DFT results

* K2Ni3F8 (C2/m): r²SCAN+U shear modulus 18 GPa, Young's modulus 49 GPa
* monoclinic FeTlSe₂ (C2/m, #12): r²SCAN+rVV10 mean phonon frequency (Tl) 37 cm-1, mean phonon frequency (Fe) 214 cm-1, mean phonon frequency (Se) 129 cm-1
* tetragonal In₃MnHf₄ (P4/mmm, #123): r2SCAN shear modulus 58.5 GPa, Young's modulus 148 GPa, Poisson ratio 0.26, density 11.2 g/cm³, hydrostatic bulk modulus 103 GPa, universal anisotropy index 0.64
* rhombohedral Cr₄V₃ (R-3, #148), under uniaxial strain of -0.5% in the [0001] direction: PBEsol volume 12 Å³ per atom